At the MACE-MPA-0 (machine-learned potential) level, trigonal ZnMnF6 (P312) shows an elastic constant C44 of 39.17 GPa, a νH of 0.272, a polycrystalline longitudinal elastic wave velocity vl of 5.090 km s⁻¹, an isotropic aggregate VS of 2.849 km s⁻¹ and an elastic Debye temperature θD of 411.3 K. According to DFT (PBEsol), hexagonal Ta3RhFe2Al3 (P-62m) has an elastic constant C44 of 114.1 GPa, a νH of 0.333, a polycrystalline longitudinal elastic wave velocity vl of 5.370 km s⁻¹, an isotropic aggregate VS of 2.687 km s⁻¹ and an elastic Debye temperature θD of 369.0 K. At the PET-OMat-S (machine-learned potential) level, tetragonal CaCo2BP (I4mm) shows an elastic constant C44 of 59.74 GPa, a νH of 0.212, a polycrystalline longitudinal elastic wave velocity vl of 6.122 km s⁻¹, an isotropic aggregate VS of 3.700 km s⁻¹ and an elastic Debye temperature θD of 509.6 K. At the DFT (PBEsol) level, cubic LiLuRhSb (F-43m) shows an elastic constant C44 of 77.19 GPa, a νH of 0.279, a polycrystalline longitudinal elastic wave velocity vl of 4.385 km s⁻¹, an isotropic aggregate VS of 2.429 km s⁻¹ and an elastic Debye temperature θD of 313.2 K. According to SevenNet-0 (machine-learned potential), rhombohedral TlHF2 (R-3m) has an elastic constant C44 of 1.85 GPa, a νH of 0.416, a polycrystalline longitudinal elastic wave velocity vl of 2.190 km s⁻¹, an isotropic aggregate VS of 0.830 km s⁻¹ and an elastic Debye temperature θD of 103.3 K. At the SevenNet-0 (machine-learned potential) level, hexagonal ZrMo6P4 (P-6m2) shows an elastic constant C44 of 48.35 GPa, a νH of 0.412, a polycrystalline longitudinal elastic wave velocity vl of 5.933 km s⁻¹, an isotropic aggregate VS of 2.290 km s⁻¹ and an elastic Debye temperature θD of 312.9 K. At the DFT (PBEsol) level, tetragonal AuInTe2 (I-42d) shows an elastic constant C44 of 22.92 GPa, a νH of 0.356, a polycrystalline longitudinal elastic wave velocity vl of 3.155 km s⁻¹, an isotropic aggregate VS of 1.494 km s⁻¹ and an elastic Debye temperature θD of 156.6 K. At the PET-MAD-S 1.6 (machine-learned potential) level, Mg3PtAu2 (P4/mmm) shows an elastic constant C44 of 59.91 GPa and a νH of 0.371. According to r2SCAN meta-GGA, rhombohedral In7PAs4Sb2 (R3m) has an elastic constant C44 of 23.37 GPa, a νH of 0.290, a calculated Vickers hardness (empirical relation) of 3.949 GPa, a polycrystalline longitudinal elastic wave velocity vl of 4.024 km s⁻¹, an isotropic aggregate VS of 2.189 km s⁻¹ and an elastic Debye temperature θD of 234.1 K. At the PET-OMAD-S (machine-learned potential) level, tetragonal PdCuSn4 (P4/mmm) (using the PdAgSn4 cell parameters) shows an elastic constant C44 of 10.68 GPa, a νH of 0.386, a polycrystalline longitudinal elastic wave velocity vl of 3.127 km s⁻¹, an isotropic aggregate VS of 1.349 km s⁻¹ and an elastic Debye temperature θD of 158.3 K. At the MACE-MPA-0+D3(BJ) (machine-learned potential) level, trigonal Mg3Cd2ZnS6 (P3m1) shows an elastic constant C44 of 14.68 GPa, a νH of 0.369, a polycrystalline longitudinal elastic wave velocity vl of 4.984 km s⁻¹, an isotropic aggregate VS of 2.269 km s⁻¹ and an elastic Debye temperature θD of 268.4 K. At the DFT (PBEsol) level, Hg5Se2Te3 (R3m) shows an elastic constant C44 of 12.06 GPa, a νH of 0.360, a polycrystalline longitudinal elastic wave velocity vl of 2.816 km s⁻¹, an isotropic aggregate VS of 1.315 km s⁻¹ and an elastic Debye temperature θD of 138.6 K. At the HSE06 hybrid DFT level, cubic YScPdCu (F-43m) shows an elastic constant C44 of 22.18 GPa, a νH of 0.364, a polycrystalline longitudinal elastic wave velocity vl of 4.423 km s⁻¹, an isotropic aggregate VS of 2.047 km s⁻¹ and an elastic Debye temperature θD of 254.7 K. At the PET-MAD-S 1.6 (machine-learned potential) level, BaNiBr6 (R-3m) shows an elastic constant C44 of 17.13 GPa, a νH of 0.305, a polycrystalline longitudinal elastic wave velocity vl of 2.717 km s⁻¹, an isotropic aggregate VS of 1.440 km s⁻¹ and an elastic Debye temperature θD of 156.2 K. At the PET-MAD-S 1.6 (machine-learned potential) level, trigonal Al2BPAs2 (P3m1) shows an elastic constant C44 of 49.39 GPa, a νH of 0.241, a calculated Vickers hardness (empirical relation) of 7.817 GPa, a polycrystalline longitudinal elastic wave velocity vl of 6.534 km s⁻¹, an isotropic aggregate VS of 3.817 km s⁻¹ and an elastic Debye temperature θD of 471.2 K. At the MACE-MPA-0 (machine-learned potential) level, Co3AgNi4 (P4/mmm) shows an elastic constant C44 of 102.5 GPa, a νH of 0.290, a polycrystalline longitudinal elastic wave velocity vl of 5.781 km s⁻¹, an isotropic aggregate VS of 3.144 km s⁻¹ and an elastic Debye temperature θD of 458.3 K. According to EAM (force field), tetragonal Ti3Mo4 (I4/mmm) has an elastic constant C44 of 100.5 GPa, a νH of 0.299, a polycrystalline longitudinal elastic wave velocity vl of 6.252 km s⁻¹, an isotropic aggregate VS of 3.345 km s⁻¹ and an elastic Debye temperature θD of 439.0 K. According to PET-OMAD-S (machine-learned potential), trigonal TiTa2WN4 (P3m1) has an elastic constant C44 of 175.6 GPa, a νH of 0.240, a polycrystalline longitudinal elastic wave velocity vl of 6.556 km s⁻¹, an isotropic aggregate VS of 3.836 km s⁻¹ and an elastic Debye temperature θD of 583.5 K. At the PET-OMat-S+D3(BJ) (machine-learned potential) level, rhombohedral SrI2 (R-3m) shows an elastic constant C44 of 5.79 GPa and a νH of 0.278. According to PET-OMat-S (machine-learned potential), tetragonal IrCu4Ag4 (I4/mmm) has an elastic constant C44 of 56.45 GPa, a νH of 0.368, a polycrystalline longitudinal elastic wave velocity vl of 4.035 km s⁻¹, an isotropic aggregate VS of 1.844 km s⁻¹ and an elastic Debye temperature θD of 252.0 K.